Calculated properties

We ran DFT (r2SCAN) on the (110) facet of Y2MoO6 [No. 136] (terminated by O over 2 O, from the bulk band edges) and found that its surface electron affinity is 4.5 eV.
When the (001) surface of Y2S3 [Pnma] (ending in Y over S, from the bulk band edges) is calculated with hybrid DFT (HSE06), the surface electron affinity is 3.5 eV.
When the (111) surface of vacancy-ordered double perovskite Cs2SnCl6 [Fm-3m] (ending in CsCl3 over Sn, from the bulk band edges) is calculated with hybrid DFT (HSE06), the surface electron affinity is 3.7 eV.
We ran hybrid DFT (HSE06) on the (10-1) facet of FeRuO4 [No. 14] (terminated by 2 O over FeRu, from the bulk band edges) and found that its surface electron affinity is 6.5 eV.
We ran r2SCAN+U on the (103) surface of Ruddlesden-Popper Sr3Fe2O6 [I4/mmm] (ending in O over Sr, from the bulk band edges) and found that its surface electron affinity is 2.9 eV.
When the (100) facet of AgVOF4 [No. 14] (terminated by F over AgO, from the bulk band edges) is calculated with DFT (r2SCAN), the surface electron affinity is 5.2 eV.
We ran DFT (r2SCAN) on the (101) facet of Au2O3 [No. 43] (terminated by AuO over O, from the bulk band edges) and found that its surface electron affinity is 5.0 eV.
We ran DFT (r2SCAN) on the (011) facet of Cu3(AsO4)2 [No. 2] (terminated by Cu over O, from the bulk band edges) and found that its surface electron affinity is 5.5 eV.
When the (11-20) facet of Ba3Cr2S6 [No. 167] (terminated by 2 Ba over 2 S, from the bulk band edges) is calculated with DFT (r2SCAN), the surface electron affinity is 2.1 eV.
When the (100) facet of CdHgSSe [No. 31] (8.5-Å-thick slab) is calculated with DFT (PBEsol), the surface electron affinity is 4.5 eV.
When the (001) surface of zavaritskite (BiOF) [P4/nmm] (ending in F over Bi, from the bulk band edges) is calculated with DFT (r2SCAN), the surface electron affinity is 3.1 eV.
We ran DFT (r2SCAN) on the (100) facet of AlTiNbO6 [No. 102] (terminated by 3 O over AlTiNb, from the bulk band edges) and found that its surface electron affinity is 5.5 eV.
We ran r2SCAN+U on the (11-3) facet of Y2AlCrO6 [No. 14] (terminated by O over 3 O, from the bulk band edges) and found that its surface electron affinity is 2.3 eV.
We ran DFT (r2SCAN) on the (010) facet of Li3NbO4 [No. 13] (terminated by Li over LiO2, from the bulk band edges) and found that its surface electron affinity is 2.2 eV.
We ran DFT (r2SCAN) on the (01-12) facet of Cs3(B12H12)Cl [No. 166] (terminated by a half-occupied layer of Cs2H4 over H, from the bulk band edges) and found that its surface electron affinity is 0.2 eV.
When the (100) facet of AgB3O5 [No. 33] (terminated by O over O and B, from the bulk band edges) is calculated with DFT (r2SCAN), the surface electron affinity is 5.3 eV.
When the (110) facet of InAlN2 [No. 33] (terminated by InN over InN, from the bulk band edges) is calculated with hybrid DFT (HSE06), the surface electron affinity is 3.2 eV.
We ran DFT (r2SCAN) on the (110) facet of GaRuSbO6 [No. 102] (terminated by 3 O over Ga2Ru2Sb2O6, from the bulk band edges) and found that its surface electron affinity is 5.7 eV.
When the (12-30) facet of Y3MnAlS7 [No. 173] (terminated by 2 S over S, from the bulk band edges) is calculated with DFT (r2SCAN), the surface electron affinity is 4.2 eV.
We ran hybrid DFT (HSE06) on the (011) facet of LaY7O12 [No. 24] (terminated by O over LaO, from the bulk band edges) and found that its surface electron affinity is 0.2 eV.
When a 2D slab of Bi3Sb3S4Te5 [No. 1] (1L) is calculated with sX-LDA (remark: doubtful), the surface electron affinity is 4.6 eV.
When the (21-30) facet of Al5C3N [No. 186] (terminated by Al3CN over Al4C4, from the bulk band edges) is calculated with hybrid DFT (HSE06), the surface electron affinity is 3.0 eV.
We ran DFT (r2SCAN) on the (01-1) surface of Ge2O3F2 [P-1] (ending in F (out of OF2) over half a plane of Ge, OF (out of OF2) and O, from the bulk band edges) and found that its surface electron affinity is 5.9 eV.
We ran hybrid DFT (HSE06) on the (10-10) facet of La3AgGeS7 [No. 173] (terminated by a half-occupied layer of Ag over S, from the bulk band edges) and found that its surface electron affinity is 2.6 eV.